Calculated properties

crystal, symmetry, case, method, "width of the defect's emission band at half its height, at 300 K [eV]", defect's Huang-Rhys factor
Nb2MoO8, No. 1, manganese-for-niobium substitution, "the study of a defect (r²SCAN, along one configuration coordinate)", 0.61, 15.4
Cd4TeSe3, No. 25, tin-for-selenium substitution, "the study of a defect (r²SCAN+rVV10, along one configuration coordinate)", 0.32, 29.8